Calculated properties

Ca₂ZnC₃N₆ (C2/m, #12), P = 16 GPa by rev-vdW-DF2 => volume 10.9 Å³ per atom